According to r2SCAN+U+rVV10 and HSE06, cubic C3H3MnNaO6 (P213, no. 198) has a peak electromechanical coupling k² of the shear thickness mode of 2.6 %, a highest transverse thin-film piezoelectric coefficient e31,f of 0.11 C/m2 and a (e31,f²/ε)_max of 0.36 GPa.
According to DFT (r2SCAN), monoclinic In36GaBi35O (indium gallium bismuth oxide) (Cm, no. 8) has a net spin moment of 0.00 μ_B/atom.
At the hybrid DFT (HSE06) level, hexagonal ZrO shows a DOS near EF (about ±0.2 eV) of 0.018 states/eV per atom.
At the hybrid DFT (HSE06) level, L10 VRh (+3.38% shear deformation between [110] and [001]) shows a calculated band gap of 0.00 eV.
At the rSCAN level, tetragonal intermetallic RuIn2 (P4/mmm, no. 123) shows a DOS near EF (about ±0.2 eV) of 0.427 states/eV per atom and an average electron speed at the Fermi level of 7.711 10⁵ m/s.
At the r2SCAN+rVV10 and r2SCAN level, BaSb (P-6m2) (remark: signs depend on the cell's orientation) shows a piezoelectric stress coefficient e22 of -0.08 C/m2.
According to r2SCAN+rVV10 shifted to the HSE06 gap, monoclinic C17H15BrO (C2, no. 5) has an E_onset (direct absorption, α = 1/μm) of 4.83 eV, a calculated absorption onset relative to the band gap of 0.02 eV, an E_onset (direct absorption, α = 10/μm) of 5.16 eV, a coefficient of direct absorption for 589 nm light of 0.00 per μm and a limiting efficiency of a 0.5-micrometre-thick solar cell based on the direct absorption spectrum of 0.0 %.
At the DFT (r2SCAN) level, ScFeZn (Imma) shows a 3d orbital population per Sc atom (occupied states) of 2.0, an EF-referenced center of mass of the occupied Sc 3d partial DOS of -1.55 eV, a 3d orbital population per Fe atom (occupied states) of 6.8, an EF-referenced center of mass of the occupied Fe 3d partial DOS of -2.29 eV, a 3d orbital population per Zn atom (occupied states) of 9.9 and an EF-referenced center of mass of the occupied Zn 3d partial DOS of -7.28 eV.
According to DFT (r2SCAN), the (101) facet of tetragonal intermetallic Ta2Be (I4/mcm, no. 140) has a γ_surf of 3.05 J/m^2.
Experimentally, Ag7PbP3S12 (monoclinic) has a band gap of 2.09 eV. According to HLE17, monoclinic Ag7PbP3S12 (P21/c, no. 14) (single point on the r2SCAN geometry) has a calculated band gap of 2.46 eV.
According to r2SCAN+rVV10, hexagonal TlAs4O6Br (P6/mmm, no. 191) has a bulk modulus B0 of 48 GPa.
According to r2SCAN+D3(BJ), trigonal TaW2S2Se4 (P3m1, no. 156) (under an applied pressure of 2 GPa) has a volumetric strain of -3.914 %.
According to r2SCAN+rVV10 with HSE06 band edges, P substituting for Si in monoclinic Ag2CdSiTe2Se2 (C2, no. 5) (remark: further charges may be stable) has a ZPL (h⁺ capture at q = -1) of 0.87 eV, a relaxation energy for hole capture in charge state -1 of 0.36 eV, a PL peak position for radiative hole capture by the -1 charge state of 0.51 eV and a photoluminescence linewidth at room temperature for recombination of a valence-band hole with the defect in charge state -1 of 0.32 eV.
According to DFT (r2SCAN), V2B3 on CdTe(110) has a γ_int of 2.02 J/m^2.
According to DFT (r2SCAN), the 121Sb Mössbauer parameters of trigonal ordered Hf0.75Zr0.25Sb0.5P0.5 (P3m1, no. 156) has a mean IS (vs. InSb) of 1.52 mm/s.
At the DFT (r2SCAN) level, orthorhombic Rh2InP (rhodium indium phosphide) (Pmmn, no. 59) shows an unscreened intraband plasma energy of 5.26 eV, a lowest principal unscreened plasma frequency of 4.17 eV, a lowest plasmon frequency of 19.16 eV, a LSPR quality factor −ε′/ε″ (λ = 633 nm) of 0.01 and a solar-weighted absorptance of an optically thick sample of 45 %.
At the DFT (r2SCAN) level, orthorhombic intermetallic TiPd4Pt3 (Immm, no. 71) shows a Pt–Pt nearest-neighbor distance of 2.70 Å, a minimum titanium–palladium bond distance d_min of 2.72 Å, a minimum titanium–platinum bond distance d_min of 2.72 Å and a Pd–Pd nearest-neighbor distance of 2.77 Å.
According to r2SCAN shifted to the HSE06 gap, monoclinic AgCuGaF6 (silver copper gallium fluoride) (C2/c, no. 15) has a zero-frequency electronic refractive index of 1.54, an electronic dielectric constant of 2.37, a real refractive index (589 nm) of 1.57, a Δn(λ → ∞) of 0.076, a refractive-index anisotropy at 589 nm of 0.103 and an Abbe value of 19.
According to r2SCAN+rVV10, Sr(0001) grown on NaRhO2(10-14) has a shortest film–substrate distance of 2.33 Å and an interfacial dipole of -1.11 eV.
According to PET-OMAD-S (machine-learned potential), monoclinic intermetallic V2Al3 (C2/m, no. 12) has a bulk modulus B0 of 128 GPa.
According to r2SCAN shifted to the HSE06 gap, monoclinic MgGe(PO4)2 (C2/m, no. 12) has a zero-frequency electronic refractive index of 1.68, an electronic dielectric constant of 2.83, a real refractive index (589 nm) of 1.69, a Δn(λ → ∞) of 0.030, a refractive-index anisotropy at 589 nm of 0.030 and an Abbe value of 75.
According to r2SCAN + SOC, n-type carriers in zinc-blende GaSb (F-43m, no. 216) (remark: The undoped crystal's own electrons and holes change the coefficient by 10 μV/K or more up to 10¹⁸ per cm³ at 600 K and up to 10¹⁹ at 900 K, and the second set's often at heavier doping and lower temperature too. Those values hang on the gap, and on giving electrons and holes the same relaxation time. r2SCAN usually makes a gap too narrow. HSE06 gives these bands a gap of 0.66 eV) has a maximum PF/τ at 600 K with a Seebeck coefficient of at least 100 μV/K in magnitude of 39 ×10¹⁰ W/(m K² s).
According to hybrid DFT (HSE06), tetragonal Rb4OI2 (I4/mmm, no. 139) has a calculated minimum direct band gap of 2.02 eV.
At the DFT (r2SCAN) level, orthorhombic Rb2Ga2O(OH)6 (Aea2, no. 41) shows an E above hull of 0.0 meV/atom, a cohesive energy of 3.96 eV per atom and a D_calc of 3.38 g cm⁻³.